First-principles data

Calculations on YSc3Sb4 (No. 65) with SevenNet-l3i5 (machine-learned potential) yield a cell volume V of 427.5 Å³ and a number of atoms in the cell of 16. With DFT (PBEsol), we obtain for GaAl3N3P (No. 38) a cell volume (Z = 2) of 204.0 Å³ and a volume per atom of 12.75 Å³. Calculations on MgSc2S4 (Fd-3m) with r2SCAN+rVV10 yield a unit-cell volume of 1201 Å³, a number of atoms in the cell of 56 and a volume per atom of 21.44 Å³. With DFT (r2SCAN), we obtain for SrB6 (No. 221) a volume of the unit cell of 73.50 Å³, a number of atoms in the cell of 7 and a volume per atom of 10.50 Å³. Calculations on SrBi2Nb2O9 (Cmc21) with PBE+D3 yield a unit-cell volume of 773.9 Å³, a number of atoms in the cell of 56 and a volume per atom of 13.82 Å³. With PBE+D3(BJ), we obtain for epsilon-InSe a unit-cell volume (8 atoms) of 234.6 Å³. Calculations on ZrCuSn (No. 187) with DFT (r2SCAN) yield a unit cell volume of 112.9 Å³, a number of atoms in the cell of 6 and a volume per atom of 18.82 Å³. With DFT (r2SCAN), we obtain for CeRhGe2 (No. 63) a cell volume V of 321.9 Å³ and a number of formula units Z of 4. With PET-OMAD-S+D3(BJ) (machine-learned potential), we obtain for Bi3SbSe2Te4 (Pm) a unit-cell volume of 293.6 Å³ and a number of atoms in the cell of 10. Calculations on SnSi2 (No. 12) with MACE-MPA-0 (machine-learned potential) yield a unit cell volume of 298.5 Å³ and a number of formula units Z of 4. Calculations on In4N2PSb (No. 156) with DFT (PBEsol) yield a cell volume (8 atoms) of 173.6 Å³ and a volume per atom of 21.71 Å³. Calculations on AlGaN2 (No. 156) with PET-OMAD-S (machine-learned potential) yield a unit cell volume of 87.43 Å³ and a number of formula units Z of 2. Calculations on AgInI2 (I4/mcm) with DFT (r2SCAN) yield a cell volume (16 atoms) of 542.6 Å³. Calculations on Li2Mn2O5 (No. 12) with r2SCAN+U yield a unit cell volume of 326.2 Å³ and a number of atoms in the cell of 36. With revPBE, we obtain for Au a cell volume of 72.71 Å³ and a number of atoms in the cell of 4. With DFT (PBEsol), we obtain for NbTaAl2 (No. 65) a unit cell volume of 131.1 Å³ and a number of formula units Z of 2.